When a (110)-oriented Th3P4-type La3Te4 surface (Te-terminated, with La beneath) is calculated with r2SCAN+rVV10, the work function Φ is 3.5 eV.